monoclinic Hg8Cd3WTe8S4 [Cm, No. 8] was studied in r²SCAN, where its rigidity modulus equals 11 GPa and its Young's modulus E equals 31 GPa. Within r2SCAN+rVV10 with HSE06 band edges, an orthorhombic Ag2SO4(001)/trigonal ZrS2(0001) junction is found to have a valence band offset (Ag2SO4 relative to ZrS2) of 0.40 eV and a conduction band offset (Ag2SO4 relative to ZrS2) of 1.89 eV. Within r²SCAN, tetragonal V4Mo3Sn [P4/mmm, No. 123] is found to have an unscreened Drude plasma frequency ħω_p of 3.06 eV, a minimum Drude plasma frequency over polarization directions of 2.75 eV, a lowest bulk plasmon energy of 17.93 eV, an αs (opaque sample) of 38 %, a visible transmittance T_vis at a film thickness of 10 nm of 15 % and a width of the energy range where the principal components of Re ε differ in sign of 0.00 eV. hexagonal Li3PdGa2Al3 [P-62m, No. 189] was studied in GGA-PBEsol (remark: doubtful), where its electronic density of states near the Fermi level (within about 0.2 eV) equals 0.282 states/eV per atom. Within r2SCAN+rVV10 with HSE06 band edges, antisite selenium on the boron sublattice in monoclinic Tl3BSe3 [P2_1/m, No. 11] (at the defect's most favorable μ limit) is found to have a formation energy (charge +1, Fermi level at VBM) of 0.68 eV, a formation energy (charge 0, Fermi level at VBM) of 1.27 eV and a formation energy (charge -1, Fermi level at VBM) of 1.53 eV. CB electrons in monoclinic La2ZnPdO6 [P2_1/c, No. 14] was studied in HSE06 with spin–orbit coupling, where its highest power factor normalised by the relaxation time at 300 K equals 13 ×10¹⁰ W/(m K² s), its highest power factor normalised by the relaxation time at 600 K equals 34 ×10¹⁰ W/(m K² s) and its highest power factor normalised by the relaxation time at 900 K equals 50 ×10¹⁰ W/(m K² s). Within HSE, zinc-blende ZnS [F-43m] is found to have a calculated minimum vertical gap between the valence and conduction bands of 3.28 eV, a theoretical density of 4.05 g cm⁻³ and an energy above the convex hull of competing phases of -604 meV atom⁻¹. Experimentally, ZnS (F-43m) has a band gap of 3.68 eV (zincblende, 300 K) and a density of 4.079 g/cm³ (sphalerite). monoclinic TlCa2PuBr8 [P2/m, No. 10] was studied in HSE, where its calculated band gap equals 2.65 eV. Ga2V2O7 [C2/c] was studied in r2SCAN+U, where its √⟨u_a²⟩ of O at 298 K equals 0.099 Å, its r.m.s. amplitude of vibration of oxygen parallel to the b axis at 298 K equals 0.101 Å and its r.m.s. amplitude of thermal vibration of O along the c-axis at T = 298 K equals 0.111 Å. orthorhombic Zr3PtAl3 [Cmcm, No. 63] was studied in r²SCAN, where its ΔEf equals -0.71 eV per atom. Within r2SCAN+rVV10 with HSE06 band edges, a trigonal La2O3(0001)/monoclinic MgMoO4(110) junction is found to have a valence band offset (La2O3 relative to MgMoO4) of 1.40 eV and a conduction band offset (La2O3 relative to MgMoO4) of 1.56 eV. A vacancy on the tellurium sublattice in monoclinic BiInTeS2 [P2_1/m, No. 11] (at the defect's most favorable μ limit) was studied in r2SCAN+rVV10 with HSE06 band edges (remark: further charges may be stable), where its defect formation energy with EF halfway between the VBM and CBM equals 0.85 eV. Within r²SCAN, SrPb2S3 [P-3m1] (on the lattice of SrPb2Se3) is found to have a nearest-neighbor distance averaged over all atoms of 3.105 Å and an average of the 6 shortest interatomic distances from the S site of 3.111 Å. Within HSE, a monoclinic Ba3Si2As4(001) slab [C2/c, No. 15] (slab thickness = 12.9 Å) is found to have an E_vac − E_VBM of 4.08 eV. Tl6MnI8 [P-31m] was studied in r2SCAN+U+rVV10, where its μ0M equals 0.098 T. hexagonal neodymium triperchlorate [P6_3/m, No. 176] was studied in r²SCAN, where its B/G ratio equals 1.90, its longitudinal sound velocity equals 3.95 km s⁻¹, its sound velocity vT (shear mode) equals 2.19 km s⁻¹, its average sound velocity equals 2.44 km s⁻¹, its Debye temperature TD equals 303 K and its amorphous limit of the lattice thermal conductivity equals 0.81 W/(m·K). Within r2SCAN with independent particles and HSE06's gap, at 589 nm, monoclinic Ca2TaMoO6 [P2_1/m, No. 11] is found to have a birefringence Δn at 589 nm for a photon energy below the direct gap of 0.223 and a refractive index at 589 nm (for photon energies below the direct gap) of 2.97. tetragonal CaPt7Sb2P2 [I4/mmm, No. 139] was studied in r²SCAN, where its absorptive part of the interband relative permittivity at 3 eV equals 12 and its absorptive part of the interband relative permittivity at 5 eV equals 6.6. monoclinic Ba2LaV3O11 [P2_1/c, No. 14] was studied in HSE, where its calculated band gap equals 5.13 eV. Within r²SCAN, orthorhombic LaRh5As2 [Immm, No. 71] is found to have an unscreened Drude plasma frequency ħω_p of 3.54 eV, a minimum Drude plasma frequency over polarization directions of 2.90 eV, a lowest bulk plasmon energy of 14.70 eV, a −Re(ε)/Im(ε) at a wavelength of 633 nm of 0.05, an αs (opaque sample) of 41 % and a visible transmittance T_vis at a film thickness of 10 nm of 20 %. monoclinic TlCr2SnO8 [C2/m, No. 12] was studied in r2SCAN+U, where its electronic DOS at the Fermi energy equals 0.23 per eV per atom. tetragonal BaNi2As4 [I4/mmm, No. 139] was studied in r²SCAN, where its real permittivity ε′ at 633 nm equals -3.2 and its absorptive part ε2 of the complex permittivity for 633 nm light equals 16. triclinic CoP2O7 [P-1, No. 2] was studied in r2SCAN+U, where its B/G ratio equals 1.56, its longitudinal sound velocity equals 6.61 km s⁻¹, its sound velocity vT (shear mode) equals 3.89 km s⁻¹, its average sound velocity equals 4.31 km s⁻¹, its Debye temperature TD equals 571 K and its amorphous limit of the lattice thermal conductivity equals 1.6 W/(m·K). a monoclinic La2Te4O11(001) slab [C2/c, No. 15] (outermost layer half a plane of O, subsurface Te, from the bulk band edges) was studied in HSE, where its CBM depth below vacuum equals 1.58 eV.